First-principles data

Crystal & Space group & Case & Method & Remark & Result \\
\hline
tetragonal ordered ZnSe$_{0.5}$S$_{0.5}$ & P-4m2, no. 115 & - & strained cells' levels (r²SCAN, without spin-orbit coupling) & - & holes' deformation potential 2.2 eV \\
monoclinic CaGe$_{3}$S$_{4}$ & Pm, no. 6 & - & r²SCAN+rVV10 & - & distance to the next valence band 0.12 eV \\
triclinic RbAu(SeO$_{4}$)$_{2}$ & P-1, no. 2 & - & r²SCAN+SOC & - & valence spin splitting 0.00 meV; valence spin splitting coefficient α 0.00 eV Å; conduction spin splitting 0.00 meV; conduction spin splitting coefficient α 0.00 eV Å \\
rhombohedral Pr$_{4}$Si$_{3}$S$_{12}$ & R3c, no. 161 & - & DFT (r2SCAN) & - & rms displacement along one axis at 298 K (Pr) 0.113 Å; rms displacement along one axis at 298 K (Si) 0.091 Å; rms displacement along one axis at 298 K (S) 0.109 Å \\
monoclinic AuGeTe & P2$_{1}$/c, no. 14 & - & r²SCAN+rVV10 & - & resistivity times mean free path along worst axis 85.3 ×10⁻¹⁶ Ω m² \\
monoclinic MgAl$_{2}$TeO$_{6}$ & C2/c, no. 15 & - & DFT (r2SCAN) & - & energy above hull 72 meV/atom; cohesive energy 5.37 eV/atom; density 4.35 g/cm³; formation energy with spin-orbit coupling -2.539 eV/atom \\
tetragonal La$_{4}$In & I4/m, no. 87 & - & DFT (r2SCAN) & - & mean Bader basin volume (La) 31.7 Å³; mean Bader basin volume (In) 39.5 Å³ \\
monoclinic Ag$_{2}$AuSn$_{4}$ & C2/m, no. 12 & - & DFT (r2SCAN) & - & interband ε2 (0.5 eV) 106; interband ε2 (0.75 eV) 79; interband ε2 (1 eV) 61; interband ε2 (1.25 eV) 46; interband ε2 (1.5 eV) 34; interband ε2 (2 eV) 20 \\
Ba2RuIrSi2 & P-4m2 & - & r²SCAN+rVV10 & - & plasma frequency 2.45 eV; rms Fermi velocity 3.79 ×10⁵ m/s; resistivity times mean free path 32.4 ×10⁻¹⁶ Ω m²; lowest plasma frequency 2.36 eV; highest plasma frequency 2.49 eV; resistivity times mean free path along best axis 31.5 ×10⁻¹⁶ Ω m² \\
K2MgPu2Se6 & C2/m & - & r²SCAN+rVV10 & - & sizes of spin moments (with spin-orbit coupling, Pu) 3.97 μB; net spin moment (with spin-orbit coupling) 7.75 μB per formula unit \\
monoclinic PbLa$_{2}$Cl$_{8}$ & C2/m, no. 12 & - & hybrid DFT (HSE06) & - & calculated least direct gap 4.81 eV; calculated band gap with spin-orbit coupling 3.91 eV; calculated least direct gap with spin-orbit coupling 4.17 eV \\
C14H14ClNO5 & P21 & - & r²SCAN+rVV10 & - & volume 9.6 Å³/atom \\
monoclinic SrCa$_{2}$SnSe$_{4}$ & P2/m, no. 10 & at 300 K & r²SCAN+rVV10 & - & lattice thermal conductivity (a) 1.8 W/(m K); lattice thermal conductivity (b) 2.0 W/(m K); lattice thermal conductivity (c) 1.8 W/(m K) \\
pyrophanite (manganese(II) titanate) & R-3, no. 148 & - & r²SCAN+U shifted to the HSE06 gap & - & onset of direct absorption at 1 per μm 3.64 eV; calculated onset above band gap 0.06 eV; onset of direct absorption at 10 per μm 3.67 eV; direct absorption at 589 nm 0.00 per μm; efficiency of an ideal solar cell 0.5 μm thick by direct absorption 0.7 % \\
tetragonal Ca$_{5}$Ge$_{3}$F & I4/mcm, no. 140 & - & DFT (r2SCAN) & - & free path beyond which half of the heat is carried at 300 K by the Boltzmann equation in r2SCAN 19.2 nm; share of the heat-carrying phonons' scattering that is by four-phonon collisions at 300 K by the Boltzmann equation in r2SCAN 9.8 % \\
chalcopyrite copper gallium disulfide & I-42d, no. 122 & - & optB88-vdW & - & energy of formation -0.64 eV/atom \\
Yb2(SeO4)3 & P21/c & - & r²SCAN shifted to the HSE06 gap & - & onset of direct absorption at 1 per μm 4.97 eV; calculated onset above band gap 0.02 eV; onset of direct absorption at 10 per μm 5.66 eV; direct absorption at 589 nm 0.00 per μm; efficiency of an ideal solar cell 0.5 μm thick by direct absorption 0.0 % \\
orthorhombic Al$_{2}$Te$_{2}$Se & Imm2, no. 44 & - & r²SCAN+rVV10 & - & energy above hull 22 meV/atom; cohesive energy 3.71 eV/atom; density 4.33 g/cm³; formation energy with spin-orbit coupling -0.660 eV/atom \\
tetragonal Ag$_{2}$CuAsS$_{4}$ & I-4, no. 82 & - & DFT (r2SCAN) & - & strongest infrared line 347 cm-1; strongest infrared line's intensity 595 km/mol; total infrared intensity 1469 km/mol; highest polar longitudinal frequency 363 cm-1 \\
orthorhombic SrAl$_{2}$(PO$_{4}$)$_{2}$F$_{2}$ & P2$_{1}$2$_{1}$2$_{1}$, no. 19 & mobile holes (h⁺) & r²SCAN+SOC & The holes are so heavy that they may hop rather than move in bands, which the calculation assumes & Seebeck coefficient at 600 K (doping 1e+18 per cm³) 809 μV/K; Seebeck coefficient at 600 K (doping 1e+19 per cm³) 611 μV/K; Seebeck coefficient at 600 K (doping 1e+20 per cm³) 413 μV/K; Seebeck coefficient at 600 K (doping 1e+21 per cm³) 216 μV/K \\
cubic barium yttrium oxide & Fd-3m, no. 227 & - & SCAN0 & - & calculated band gap 5.80 eV \\
monoclinic Ca$_{2}$GaMoO$_{6}$ & P2$_{1}$/c, no. 14 & - & r²SCAN+U & - & rms displacement at 298 K (Ca, a) 0.083 Å; rms displacement at 298 K (Ca, b) 0.081 Å; rms displacement at 298 K (Ca, c) 0.082 Å; rms displacement at 298 K (Ga, a) 0.065 Å; rms displacement at 298 K (Ga, b) 0.061 Å; rms displacement at 298 K (Ga, c) 0.062 Å \\
hexagonal RhZn$_{2}$Ga & P6$_{3}$/mmc, no. 194 & - & DFT (r2SCAN) & - & volume 15.1 Å³/atom \\
rhombohedral iron diboride & R-3m, no. 166 & - & DFT (r2SCAN) & without LO-TO splitting & top optical phonon 915 cm-1 \\
Sr2CdH6 & P-3m1 & - & WC & - & calculated smallest direct gap 1.303 eV \\
cubic TaMnRu$_{2}$ & Fm-3m, no. 225 & - & r²SCAN+SOC & - & magnetic anisotropy constant -1.20 MJ/m³; magnetic anisotropy energy -0.44 meV per magnetic atom \\
monoclinic Na$_{3}$YNp$_{2}$Se$_{6}$ & C2/m, no. 12 & - & r²SCAN+rVV10 & - & calculated least direct gap 0.91 eV \\
hexagonal CaRh$_{3}$SnGe & P-6m2, no. 187 & - & DFT (r2SCAN) & - & colour CIELAB (L*) 82; colour CIELAB (a*) 2; colour CIELAB (b*) 13; colour CIELAB (C*) 13 \\
tetragonal Mg$_{5}$Hf & P4/mmm, no. 123 & - & DFT (r2SCAN) & - & colour CIELAB (L*) 92; colour CIELAB (a*) -1; colour CIELAB (b*) 0.00; colour CIELAB (C*) 1 \\
Sr3CaPd & C2/m & - & DFT (r2SCAN) & - & mean Bader basin volume (Sr) 41.5 Å³; mean Bader basin volume (Ca) 29.0 Å³; mean Bader basin volume (Pd) 63.1 Å³ \\
amorphous Se$_{0.55}$Sb$_{0.25}$Ge$_{0.1}$S$_{0.1}$ & - & - & r²SCAN+rVV10 & a learned potential made the glass & harmonic heat capacity (500 K) 0.290 J/(g K); harmonic heat capacity (600 K) 0.292 J/(g K) \\
rhombohedral ordered BaSe$_{0.5}$S$_{0.5}$ & R-3m, no. 166 & barium-site vacancy ($\mathrm{V_{Ba}}$), in the growth that favours it most & r²SCAN+rVV10 with HSE06 band edges & further charges may be stable & formation energy with Fermi level at valence band top (charge -2) 4.38 eV \\